Pt2SnSe6 (platinum tin selenide) (C2/m, #12)
functional: r²SCAN+rVV10
conventional cell volume: 422.5 Å³
number of atoms in the cell: 18

intermetallic LaCuAuGa2 (I-4m2, #119)
functional: r²SCAN
unit-cell volume: 197.3 Å³
number of atoms in the cell: 10

Ti2V2CN3 (Cmmm)
functional: optPBE-vdW
unit-cell volume: 149.8 Å³
number of formula units Z: 2

cubic spinel germanium nitride
functional: r²SCAN
unit cell volume: 561.1 Å³
number of formula units Z: 8

Al (P-62m)
functional: LAK
unit cell volume (9 atoms): 145.5 Å³
volume per atom: 16.17 Å³

SnGe2Sb2S6 (R3m, #160)
functional: r²SCAN+rVV10
volume of the conventional unit cell (hexagonal axes): 773.5 Å³
number of atoms in the cell: 33

germanium carbide (P-6m2, #187)
functional: r²SCAN+D3(BJ)
volume of the conventional unit cell: 21.91 Å³
number of formula units Z: 1

BaCa2O3 (barium calcium oxide) (P-3m1, #164)
functional: r²SCAN
conventional cell volume: 96.24 Å³
number of formula units Z: 1

chalcopyrite copper gallium sulfide
functional: HSE06+D3
volume of the conventional unit cell (16 atoms): 291.2 Å³

Ru2Nb3O10 (ruthenium niobium oxide) (P42/mnm, #136)
functional: r²SCAN
volume of the conventional unit cell: 338.7 Å³
number of formula units Z: 2

Rb2CaSnBr6 (rubidium calcium tin bromide) (P21/c, #14)
functional: r²SCAN+rVV10
cell volume: 699.4 Å³
number of formula units Z: 2

thallium fluoride (Pm-3m, #221)
functional: MACE-MPA-0 (machine-learned potential)
unit-cell volume (2 atoms): 40.62 Å³

LaPtSi (lanthanum platinum silicide) (Fdd2, #43)
functional: PBEsol
cell volume: 518.2 Å³
number of formula units Z: 8

TlAgMg2F6 (Fm-3m)
functional: r²SCAN
unit-cell volume: 511.2 Å³
number of atoms in the cell: 40
volume per atom: 12.78 Å³

Ta4Zr2C3 (tantalum zirconium carbide) (P31m, #157)
functional: TM
conventional cell volume: 131.5 Å³
number of atoms in the cell: 9

Rb2PuSi3O9 (P63/m, #176)
functional: r²SCAN
unit-cell volume (Z = 2): 474.3 Å³